DFT results

Crystal, Space group, Method, Remark, Result
naldrettite (Pd2Sb), -, HSE06 with spin–orbit coupling, -, intrinsic thermopower at 300 K -4 uV/K; intrinsic thermopower at 600 K -2 uV/K; intrinsic thermopower at 900 K 4 uV/K
hexagonal ordered W0.75Mo0.25SeS, "P-6m2, #187", HSE06 with spin–orbit coupling, -, intrinsic thermopower at 600 K -248 uV/K; intrinsic thermopower at 900 K -201 uV/K
triclinic PdY6Br10, "P-1, #2", r²SCAN with spin–orbit coupling, "The undoped crystal's own electrons and holes change the coefficient by 10 μV/K or more up to 10¹⁹ per cm³ at 600 K and up to 10²⁰ at 900 K, and the second set's often at heavier doping and lower temperature too. Those values, of which some even have their sign reversed, hang on the gap, and on giving electrons and holes the same relaxation time. r2SCAN usually makes a gap too narrow. HSE06 gives these bands a gap of 0.72 eV", intrinsic thermopower at 300 K -276 uV/K; intrinsic thermopower at 600 K -233 uV/K; intrinsic thermopower at 900 K -219 uV/K
orthorhombic ScCuSrSe2S, "Cmcm, #63", HSE06 with spin–orbit coupling, -, "intrinsic Seebeck coefficient along the a axis at 900 K -200 uV/K; thermopower S (undoped, b direction, 900 K) -150 uV/K"
MgHg3Se4, I-42m, HSE06 with spin–orbit coupling, -, intrinsic thermopower at 600 K -455 uV/K; intrinsic thermopower at 900 K -297 uV/K
KMgSb, P4/nmm, r²SCAN with spin–orbit coupling, -, intrinsic thermopower at 900 K -408 uV/K
monoclinic ordered Hg0.5Cd0.5Te, "Cm, #8", HSE06 with spin–orbit coupling, -, intrinsic thermopower along the third most conductive direction at 300 K -617 uV/K; intrinsic thermopower along the third most conductive direction at 600 K -295 uV/K; intrinsic thermopower along the third most conductive direction at 900 K -192 uV/K
rhombohedral ScAgSeS, "R3m, #160", r²SCAN with spin–orbit coupling, -, intrinsic Seebeck coefficient along the a axis at 900 K -4 uV/K; Seebeck coefficient Sc of the undoped material at 900 K 140 uV/K
trigonal Cu2SmLiP2, "P-3m1, #164", HSE06 hybrid DFT, -, intrinsic thermopower at 300 K -9 uV/K; intrinsic thermopower at 600 K -14 uV/K; intrinsic thermopower at 900 K -14 uV/K
příbramite (copper antimony diselenide), "Pnma, #62", r²SCAN with spin–orbit coupling, "The undoped crystal's own electrons and holes change the coefficient by 10 μV/K or more up to 10¹⁸ per cm³ at 600 K and up to 10²⁰ at 900 K, and the second set's often at heavier doping and lower temperature too. Those values, of which some even have their sign reversed, hang on the gap, and on giving electrons and holes the same relaxation time. r2SCAN usually makes a gap too narrow", intrinsic thermopower at 600 K -409 uV/K; intrinsic thermopower at 900 K -284 uV/K
InGeS3, C2/m, r²SCAN with spin–orbit coupling, "The undoped crystal's own electrons and holes change the coefficient by 10 μV/K or more up to 10¹⁹ per cm³ at 900 K, and the second set's often at heavier doping and lower temperature too. Those values hang on the gap, and on giving electrons and holes the same relaxation time. r2SCAN usually makes a gap too narrow. HSE06 gives these bands a gap of 1.41 eV", intrinsic thermopower at 600 K -517 uV/K; intrinsic thermopower at 900 K -384 uV/K
monoclinic InTe2Se, "P2_1/m, #11", r²SCAN with spin–orbit coupling, "The undoped crystal's own electrons and holes change the coefficient by 10 μV/K or more up to 10²¹ per cm³ at 300 K, up to 10²¹ at 600 K and up to 10²¹ at 900 K, and the second set's often at heavier doping and lower temperature too. Those values, of which some even have their sign reversed, hang on the overlap, and on giving electrons and holes the same relaxation time. r2SCAN can close a real gap", intrinsic thermopower at 300 K 0 uV/K; intrinsic thermopower at 600 K 0 uV/K